DFT results

| Formula | Theory | Result |
|---|---|---|
| ZnO(101̄0)/La₃Sn₇ interface | r2SCAN meta-GGA | interface energy per unit area -1.37 J/m² |
| P6₃/mmc MoS₂(0001) on top of R3̄ Te₄O₉(0001) | r2SCAN+rVV10 | work per unit area to separate the interface into two free surfaces 0.30 J/m²; shortest nearest-neighbor distance across the interface 3.17 Å; interface dipole potential step ΔV 0.07 eV |